Simulation summary

| Formula | Symmetry | Theory | Result |
|---|---|---|---|
| LaVO4 (lanthanum vanadate) | #88 | r²SCAN | electric field gradient Vzz at La -8.12 ×10²¹ V/m²; ηQ(La) 0.00; absolute value of eQV_zz/h at the lanthanum nucleus 40.5 MHz; max. NQR freq. (La) 8.67 MHz; electric field gradient Vzz at V 3.54 ×10²¹ V/m²; ηQ(V) 0.00 |
| CuZn2In | P21/m | r²SCAN | absolute value of eQV_zz/h at the zinc nucleus 7.38 MHz; max. NQR freq. (Zn) 2.02 MHz; electric field gradient Vzz at In 14.5 ×10²¹ V/m²; ηQ(In) 0.86; absolute value of eQV_zz/h at the indium nucleus 271 MHz; max. NQR freq. (In) 42.4 MHz |